Simulation summary

## TiNi [No. 74]
r²SCAN results
magnetic moment: 0.00 μB per formula unit